DFT results

Within r2SCAN+rVV10, Ag6 Ba1 Bi2 [#123] is found to have a CIELAB lightness of 74, an a* coordinate in CIELAB color space of 3, a b* (CIELAB color) of -5 and a chroma in the CIE L*a*b* colour space of 6. Within r2SCAN meta-GGA, TaO2 [P21/c] is found to have a band gap pressure coefficient of -5.4 meV/GPa, a computed ∂Eg/∂(ln V) of 1.36 eV, a computed dE_g^dir/d ln V of 2.23 eV and a bulk modulus −V(∂P/∂V) of 251 GPa. Within r2SCAN meta-GGA, In1 Pt2 Sn1 [#187] is found to have a D(EF) of 0.34 per eV per atom. AlHfOxNy glass (Al:Hf = 57:43, O:N = 95:5) was studied in r2SCAN+rVV10 (remark: a learned potential made the glass), where its density ρ equals 6.463 g/cm³, its E-modulus equals 163.388 GPa, its average number of nearest neighbors per cation equals 5.444, its average bond distance equals 1.969 Å and its per-atom formation energy equals -3.339 eV per atom. Within r2SCAN+rVV10, Te3 Ti1 Zr1 [#36] is found to have an occupation n_4d per Zr atom of 3.0, a centre of gravity of the occupied Zr 4d states with respect to the Fermi energy of -2.77 eV, an occupation n_3d per Ti atom of 2.9, a centre of gravity of the occupied Ti 3d states with respect to the Fermi energy of -1.72 eV, an occupation n_5s per Te atom of 1.8 and a centre of gravity of the occupied Te 5s states with respect to the Fermi energy of -11.43 eV. trigonal BeF2(10-10) with a body-centered cubic Li(110) overlayer was studied in r2SCAN+rVV10 (remark: this method failed a lab check: work of separation), where its work of separation per unit area equals 0.81 J/m2. Within r2SCAN meta-GGA, La1 Rh1 Sc2 [#123] is found to have an occupation n_5d per La atom of 2.7, a centre of gravity of the occupied La 5d states with respect to the Fermi energy of -1.01 eV, an occupation n_4f per La atom of 0.1, a centre of gravity of the occupied La 4f states with respect to the Fermi energy of -0.55 eV, an occupation n_3d per Sc atom of 1.7 and a centre of gravity of the occupied Sc 3d states with respect to the Fermi energy of -1.86 eV. Ga1 Y6 Zn5 [#65] was studied in r2SCAN meta-GGA, where its heat of formation equals -0.44 eV per atom. Si2SeS3 [Cm] was studied in r2SCAN+rVV10, where its maximum phonon frequency equals 617 cm⁻¹, its zone-center wavenumber νLO of the highest longitudinal mode equals 606 cm⁻¹, its DOS-weighted average phonon frequency ωav equals 281 cm⁻¹, its first-moment Debye temperature equals 540 K, its width of the largest phonon bandgap equals 31 cm⁻¹ and its E_ZPE equals 52.4 meV per atom. Within r2SCAN meta-GGA, cubic perovskite RbHgF3 is found to have a heat of formation of -2.16 eV per atom. Fe1 Ge1 Rh4 Zn2 [#123] was studied in r2SCAN meta-GGA, where its worst-axis ρ0λ equals 25.9 ×10⁻¹⁶ Ω m² and its charge-current spin polarization Pj equals 39 %. Within r2SCAN meta-GGA, Y2Zr3Ni2 [C2/m] is found to have a C11 of 113 GPa, a C12 of 55.6 GPa, a C13 of 61.6 GPa, a C22 of 128 GPa, a C23 of 59.2 GPa and a C33 of 111 GPa. Within r2SCAN meta-GGA, Ru-99 Mossbauer data on Al1 Ru5 Ti4 [#123] is found to have an average isomer shift relative to Ru metal of -0.06 mm/s. LuSe2 [P21/c] was studied in vdW-DF-cx, where its heat of formation equals -1.52 eV per atom. A Ge-on-As substitution (Ge_As) in As2 Ga4 S3 [#36] was studied in r2SCAN+rVV10, against HSE06's band edges, where its EA − EV of the dopant equals 0.50 eV and its depth ΔE of the deepest defect level from the closer of Ec and Ev equals 0.50 eV. Within HSE06 with spin–orbit coupling, p-type conduction in Ca2 P2 Zn1 [#36] is found to have a thermopower S with 1e+18 carriers/cm³ at 900 K of 662 μV/K, a thermopower S with 1e+19 carriers/cm³ at 900 K of 465 μV/K, a thermopower S with 1e+20 carriers/cm³ at 900 K of 274 μV/K and a thermopower S with 1e+21 carriers/cm³ at 900 K of 117 μV/K. A defect pair of a S-on-O substitution and a La-on-Hf substitution (S_O–La_Hf) in monoclinic hafnia was studied in PBE0 (remark: the host may rearrange around La_Hf–S_O(+3); a level of La_Hf–S_O may be missing), where its E_bind ((La_Hf-S_O)^{•••} formed from La_Hf′ + S_O^{••••}, positive if bound) equals 1.48 eV. La2 Rb3 Se6 Y1 [#12] was studied in r2SCAN+rVV10, where its average atomic basin volume of rubidium from Bader analysis equals 28.9 Å³, its average atomic basin volume of lanthanum from Bader analysis equals 22.3 Å³, its average atomic basin volume of yttrium from Bader analysis equals 15.7 Å³ and its average atomic basin volume of selenium from Bader analysis equals 40.5 Å³. Within DFT-LDA, a neutral As monovacancy (V_As) in As1 Mo1 P1 [#12] (36-atom cell, from the pure elements) (remark: doubtful: it includes the strain energy of another functional's geometry) is found to have a formation energy of 2.51 eV. TlPd2Se3 [P-3m1] (temperature: 300) was studied in HSE06 hybrid DFT, where its lattice thermal conductivity (LTC) along the highest-LTC direction, HSE06-BTE, 300 K equals 1.44 W m⁻¹ K⁻¹, its Tr(κL)/3 of the isotope-pure crystal at 300 K from the phonon Boltzmann equation with HSE06 equals 1.10 W m⁻¹ K⁻¹, its four-phonon scattering fraction for heat-carrying phonons at 300 K (BTE, HSE06) equals 21.8 %, its phonon MFP at 50% of cumulative κL at 300 K from the HSE06 Boltzmann transport equation equals 7.7 nm, its HSE06 lattice thermal conductivity in the a direction at 300 K from the phonon BTE equals 1.44 W m⁻¹ K⁻¹ and its BTE-calculated LTC along the b axis at 300 K using HSE06 equals 1.44 W m⁻¹ K⁻¹. Within GGA-PBEsol, the (110) surface of MgNb2Rh3 [P4/mmm] (6.2 Å film) is found to have a D(E) averaged from about 0.2 eV below to about 0.2 eV above EF of 0.884 states/eV per atom. Eu1 O14 P5 [#14] was studied in r2SCAN meta-GGA, where its P–O nearest-neighbor distance equals 1.46 Å and its Eu–O nearest-neighbor distance equals 2.35 Å. Within r2SCAN with spin–orbit coupling, free carriers (electrons) in barium orthogermanate [#14] is found to have a (PF/τ)_max (300 K) of 2.6 ×10¹⁰ W/(m K² s), a (PF/τ)_max (600 K) of 7.2 ×10¹⁰ W/(m K² s) and a (PF/τ)_max (900 K) of 13 ×10¹⁰ W/(m K² s). Within r2SCAN+D3(BJ), Al1 As4 Ga2 In1 [#25] (+1.6% biaxial strain in the (001) plane) is found to have a computed band gap of 0.98 eV. Within r2SCAN meta-GGA, Au3 Ba2 Ga4 Sb1 [#115] is found to have an unscreened free-carrier plasma energy ħω_p of 3.47 eV, a minimum Drude plasma frequency over polarization directions of 1.85 eV, a lowest-energy plasmon of 11.46 eV, a −ε′/ε″ (633 nm) of 0.14, a solar absorptance of an opaque sample of 39 % and a luminous transmittance of a 10 nm thick film of 25 %. Pd3 Rh2 V3 [#71] was studied in r2SCAN meta-GGA, where its ⟨q_Bader⟩(V) equals 1.12 e, its ⟨q_Bader⟩(Rh) equals -0.53 e and its ⟨q_Bader⟩(Pd) equals -0.77 e. Within optPBE-vdW, a neutral Ga interstitial in Ca2Au4AgGa3 [P-4m2] (30-atom cell) is found to have a D(E) averaged from about 0.4 eV below to about 0.4 eV above EF of 0.396 states/eV per atom. Within WC, fcc indium is found to have a D(E) averaged from about 0.2 eV below to about 0.2 eV above EF of 0.435 states/eV per atom and an average Fermi velocity of 14.72 10⁵ m/s. F1 Lu1 O3 Te1 [#11] was studied in HSE06 hybrid DFT, where its computed band gap equals 4.48 eV. C2H10GaN [#15] was studied in HSE06 hybrid DFT, where its computed direct band gap equals 6.44 eV and its computed fundamental gap including spin–orbit effects equals 6.43 eV. The (21-1) surface of WMo2O6 [P21/c] was studied in r2SCAN meta-GGA, where its E_vac − EF equals 4.06 eV. Within r2SCAN meta-GGA, Gd7 Rh3 [#186] is found to have a site-projected magnetic moment of Rh of -0.14 μB.